DFT results

## CaBiO2Cl [No. 11]
DD-r²SCANH with spin-orbit coupling results
difference between the lowest direct and fundamental band gaps (E_dir − Eg) in DD-r2SCANH: 0.41 eV

## ZrPt2S2Se4 [No. 156]
r²SCAN+D3(BJ) results
DOS near EF (about ±0.2 eV): 0.109 states/eV per atom

## SrCaMoTe4 [P2/m]
DFT-r2SCAN results
energy relative to the most stable decomposition products: 48 meV atom⁻¹
E_coh per atom: 3.87 eV/atom

## iridium diboride [No. 194]
DFT (LDA) results
volume: 9.3 Å^3/atom

## Ca2Ru7B8 [No. 84], 99Ru Mössbauer spectroscopy
DFT-r2SCAN results
mean IS (vs. metallic Ru): -0.23 mm/s

## CdSnSeTe [No. 119]
MACE-MPA-0 (machine-learned potential) results
volume: 28.2 Å^3/atom

## Cs3GeCl7 [No. 127]
r²SCAN+rVV10 results
hole effective mass in the ab plane: 4.9 m₀
hole effective mass along c: 3.3 m₀

## ZrMn2Pd9 [P4/mmm], +1.2% uniaxial strain along [100]
DFT-PBEsol results
magnetic moment per atom: 0.71 μB/atom